When Cu2CdTi6 (Fmmm) is calculated with MACE-MPA-0 (machine-learned potential), the volume of the conventional unit cell is 587.9 Å³ and the number of formula units Z is 4.

When scheelite-type LuVO4 (I41/a) is calculated with r2SCAN+D3(BJ)-ATM, the unit-cell volume (24 atoms) is 269.6 Å³.

We ran PET-MAD-S 1.6 (machine-learned potential) on fcc Ca and found that its cell volume is 172.5 Å³ and its number of atoms in the cell is 4.

We ran EAM (force field) on AuPt2 (I4/mmm) and found that its conventional cell volume (Z = 2) is 98.13 Å³.

We ran r2SCAN+U+rVV10 on Sc2NiSbO6 (P1) and found that its conventional cell volume (Z = 8) is 985.6 Å³.

When La2Au7Sb3 (P321) is calculated with PBE, the unit-cell volume (Z = 1) is 282.4 Å³.

When Pd5ScP (P4/mmm) is calculated with HSE12s+SOC, the unit cell volume (Z = 1) is 106.6 Å³.

We ran HSE06 on Ni5Hf (F-43m) and found that its unit-cell volume (Z = 4) is 296.4 Å³.

When Au5Ag3Zr4 (I4mm) is calculated with MACE-MPA-0 (machine-learned potential), the cell volume is 464.0 Å³, the number of formula units Z is 2 and the volume per atom is 19.34 Å³.

When ZrCuNaS3 (Cmcm) is calculated with r²SCAN, the volume of the conventional unit cell is 469.9 Å³ and the number of atoms in the cell is 24.

When GaIn5P4As2 (P1) is calculated with PET-OMAD-S+D3(BJ) (machine-learned potential), the unit-cell volume is 295.2 Å³ and the number of atoms in the cell is 12.

We ran HSE06 on CuCd (Pnma) and found that its cell volume is 130.8 Å³ and its number of atoms in the cell is 8.

When NbPmBa2O6 (I4/m) is calculated with r²SCAN, the cell volume V is 314.0 Å³ and the number of formula units Z is 2.

When In2GaAlO6 (R3) is calculated with SevenNet-0+D3(BJ) (machine-learned potential), the conventional cell volume (hexagonal axes) is 331.8 Å³, the number of formula units Z is 3 and the volume per atom is 11.06 Å³.

We ran r²SCAN on AlGaCu2Te2Se2 (C2) and found that its volume of the unit cell is 391.9 Å³ and its number of atoms in the cell is 16.

We ran r²SCAN on Ba5CAs2 (P1) and found that its conventional cell volume is 2543 Å³ and its number of atoms in the cell is 64.

When As4Se2S3 (C2/c) is calculated with PET-MAD-S 1.6+D3(BJ) (machine-learned potential), the unit cell volume is 920.4 Å³, the number of formula units Z is 4 and the volume per atom is 25.57 Å³.

When Fe5Nd3O12 (Ia-3d) is calculated with r2SCAN+U, the volume of the unit cell (160 atoms) is 2021 Å³ and the volume per atom is 12.63 Å³.

When ZrGeSiO6 (P2) is calculated with PBE, the volume of the unit cell (Z = 1) is 168.2 Å³.

When moganite (SiO2) (C2/c) is calculated with LDA, the cell volume V (36 atoms) is 436.7 Å³.

When Tl4HgCd3Cl4 (I-42m) is calculated with PBEsol, the conventional cell volume is 668.4 Å³ and the number of formula units Z is 2.

When CdBi2S4 (C2/m) is calculated with revPBE+D3, the conventional cell volume is 654.1 Å³ and the number of formula units Z is 4.

When Ni15Sc6Si7 (R-3m) is calculated with r²SCAN, the unit-cell volume (hexagonal axes, Z = 6) is 2187 Å³.

We ran r2SCAN+SOC on YNb3Al8 (R3m) and found that its cell volume (hexagonal axes, 36 atoms) is 605.1 Å³ and its volume per atom is 16.81 Å³.

When CaZn2N2 (P-3m1) is calculated with HSE06+D3, the unit cell volume is 59.25 Å³ and the number of atoms in the cell is 5.

We ran MACE-MPA-0+D3(BJ) (machine-learned potential) on SnLiCsCl6 (P312) and found that its unit cell volume is 287.0 Å³, its number of formula units Z is 1 and its volume per atom is 31.89 Å³.

We ran PET-OMAD-S (machine-learned potential) on ThCr2Si2-type Pd2SrSb2 (I4/mmm) and found that its cell volume V is 231.8 Å³ and its number of formula units Z is 2.

We ran HSE06 on MgBr2 (Fm-3m) and found that its cell volume V is 311.7 Å³ and its number of atoms in the cell is 12.

When MnCoAl2 (P4/mmm) is calculated with r²SCAN, the volume of the conventional unit cell (Z = 1) is 50.00 Å³.

We ran r2SCAN+rVV10 on Bi2O5Te (C2) and found that its unit cell volume is 1031 Å³, its number of atoms in the cell is 64 and its volume per atom is 16.11 Å³.

When Ta3Ge2Si4 (C222) is calculated with optB88-vdW, the volume of the conventional unit cell (18 atoms) is 279.8 Å³.

We ran PBEsol on Hg2CuAs2O8 (P-1) (remark: doubtful: two programs disagree under PBEsol) and found that its unit-cell volume (Z = 1) is 189.5 Å³.